First-principles data

crystal  symmetry  method  result
Sc2AuAs  Cmcm  r2SCAN  distance to the convex hull 63 meV/atom; cohesive energy 4.75 eV atom⁻¹; density of states at the Fermi level 0.43 per eV per atom; unenhanced Sommerfeld coefficient γ 4.00 mJ/(mol K²); volumetric mass density 7.29 g/cm³; formation energy with SOC -1.191 eV atom⁻¹
Y3Ag4Zn2  Amm2  r2SCAN  distance to the convex hull 52 meV/atom; cohesive energy 3.28 eV atom⁻¹; density of states at the Fermi level 0.68 per eV per atom; unenhanced Sommerfeld coefficient γ 14.31 mJ/(mol K²); volumetric mass density 7.22 g/cm³
Ta2V3Cr  R-3m  r2SCAN  distance to the convex hull 0.0 meV/atom; cohesive energy 5.71 eV atom⁻¹; density of states at the Fermi level 0.40 per eV per atom; unenhanced Sommerfeld coefficient γ 5.70 mJ/(mol K²); volumetric mass density 10.74 g/cm³; formation energy with SOC -0.142 eV atom⁻¹
La3ScSb4  P2/c  r²SCAN+rVV10  distance to the convex hull 50 meV/atom; cohesive energy 4.88 eV atom⁻¹; density of states at the Fermi level 0.09 per eV per atom; unenhanced Sommerfeld coefficient γ 1.76 mJ/(mol K²); volumetric mass density 6.07 g/cm³; formation energy with SOC -1.377 eV atom⁻¹
Y3PdIn3Si2  P-62m  r2SCAN  distance to the convex hull 55 meV/atom; cohesive energy 4.41 eV atom⁻¹; density of states at the Fermi level 0.42 per eV per atom; unenhanced Sommerfeld coefficient γ 8.91 mJ/(mol K²); volumetric mass density 6.58 g/cm³
Zr12Co6Sb  Im-3  r2SCAN  distance to the convex hull 135 meV/atom; cohesive energy 5.41 eV atom⁻¹; density of states at the Fermi level 0.96 per eV per atom; unenhanced Sommerfeld coefficient γ 43.1 mJ/(mol K²); volumetric mass density 7.12 g/cm³; formation energy with SOC -0.195 eV atom⁻¹
Ca2ScIr7P3  Cm  r2SCAN  distance to the convex hull 7 meV/atom; cohesive energy 6.12 eV atom⁻¹; density of states at the Fermi level 0.53 per eV per atom; unenhanced Sommerfeld coefficient γ 16.1 mJ/(mol K²); volumetric mass density 12.42 g/cm³; formation energy with SOC -0.855 eV atom⁻¹
CaAu6In  Pm-3  r2SCAN  distance to the convex hull 93 meV/atom; cohesive energy 3.44 eV atom⁻¹; density of states at the Fermi level 0.28 per eV per atom; unenhanced Sommerfeld coefficient γ 5.20 mJ/(mol K²); volumetric mass density 14.19 g/cm³; formation energy with SOC -0.303 eV atom⁻¹
Ca2RuRhGe2  P-4m2  r2SCAN  distance to the convex hull 0.0 meV/atom; cohesive energy 4.67 eV atom⁻¹; density of states at the Fermi level 0.50 per eV per atom; unenhanced Sommerfeld coefficient γ 7.02 mJ/(mol K²); volumetric mass density 5.84 g/cm³
ScCuSn  P-62m  r2SCAN  distance to the convex hull 93 meV/atom; cohesive energy 4.24 eV atom⁻¹; density of states at the Fermi level 0.18 per eV per atom; unenhanced Sommerfeld coefficient γ 1.29 mJ/(mol K²); volumetric mass density 6.65 g/cm³; formation energy with SOC -0.515 eV atom⁻¹
Ba5ZnAl5  P-6m2  r2SCAN  distance to the convex hull 14 meV/atom; cohesive energy 2.95 eV atom⁻¹; density of states at the Fermi level 0.51 per eV per atom; unenhanced Sommerfeld coefficient γ 13.2 mJ/(mol K²); volumetric mass density 4.10 g/cm³
Sr2Pd4ZnGe3  P-4m2  r2SCAN  distance to the convex hull 20 meV/atom; cohesive energy 4.02 eV atom⁻¹; density of states at the Fermi level 0.51 per eV per atom; unenhanced Sommerfeld coefficient γ 11.9 mJ/(mol K²); volumetric mass density 7.45 g/cm³